- CoZrSc2 (#123): r²SCAN real part of the dielectric function at 633 nm 4.2, ε2 at 633 nm 21